| crystal | symmetry | method | result |
|---|---|---|---|
| Al<sub>3</sub>Li<sub>4</sub> | Immm, orthorhombic | DFT-r2SCAN | volume of the unit cell 229.9 Å³; number of formula units Z 2 |
| Sn<sub>2</sub>InNi | P-6m2, hexagonal | DFT-r2SCAN | unit-cell volume (8 atoms) 179.3 Å³; volume per atom 22.41 Å³ |
| cubic double perovskite strontium aluminum niobate | - | N12-SX | unit cell volume 469.2 Å³; number of atoms in the cell 40 |
| trigonal potassium hexafluorogermanate | - | DFT-r2SCAN | unit-cell volume 125.7 Å³; number of atoms in the cell 9 |
| BaSiN2 | Cmce | DFT-PBEsol | unit-cell volume (32 atoms) 477.8 Å³ |
| OsSi2 | Cmce | DFT-r2SCAN | unit-cell volume (48 atoms) 677.8 Å³ |
| In<sub>3</sub>Ag | P-3m1, trigonal | DFT-PBEsol | conventional cell volume 92.02 Å³; number of formula units Z 1 |
| In<sub>3</sub>La | Pm-3m, cubic | PET-OMAD-S (machine-learned potential) | unit cell volume (4 atoms) 103.9 Å³; volume per atom 25.98 Å³ |